DFT results

| compound | space group | functional | remark | result |
|---|---|---|---|---|
| YAl3N4 | Cm | DFT-HSE06 | - | magnetic moment 0.00 μB per formula unit |
| Ba2CeTcO6 | Fm-3m | r²SCAN+U | - | net moment per formula unit 0.00 μB |
| AlCr5Se8 | F-43m | DFT-r2SCAN | - | net moment per formula unit 17.00 μB |
| NiZrTe | F-43m | DFT-PBEsol | - | magnetic moment 0.00 μB per formula unit |
| Sc6Ru4FeCo | P4/mmm | DFT (LDA) | another spin order may be lower | total spin moment 1.19 μB/formula unit |
| Li5Cd2In2Bi5 | C2/m | r²SCAN+rVV10 | - | net magnetisation per formula unit 0.00 μ_B |
| MgBeBr4 | Cmcm | rev-vdW-DF2 | - | magnetic moment 0.00 μB/formula unit |
| Na2Sr2Ag15 | R-3m | DFT-r2SCAN | - | magnetic moment 0.00 μB/formula unit |
| YBCO (Ba2YCu3O7) | - | LAK | in its own antiferromagnetic order | magnetic moment 0.00 μB per formula unit |
| Ba2GeSiP4 | C2/c | DFT-r2SCAN | - | magnetic moment per formula unit 0.00 μB |
| CeTiGe | I4/mmm | WC | - | net magnetisation per formula unit 1.03 μ_B |
| MnFe2Ni8 | C2/m | DFT-PBEsol | another spin order may be lower | magnetic moment 13.30 μB/formula unit |
| ZrTi3C2 | P-3m1 | DFT-r2SCAN | - | magnetic moment per formula unit 0.42 μB |
| Sc3CrN4 | P2/c | DFT-PBEsol | not the ground state | net magnetisation per formula unit 2.67 μ_B |
| NbO2F | Pma2 | r²SCAN+D4 | - | magnetic moment per formula unit 0.00 μB |
| Sr2MgRuSi2 | P4/nmm | DFT-r2SCAN | - | magnetic moment 0.00 μB per formula unit |